Calculated properties

CaRuZn₃ [Cmcm] was studied in r2SCAN, where its calcium 3d density of states at the Fermi energy per eV per calcium atom equals 0.34, its ruthenium 4d density of states at the Fermi energy per eV per ruthenium atom equals 0.84 and its zinc 3d density of states at the Fermi energy per eV per zinc atom equals 0.011.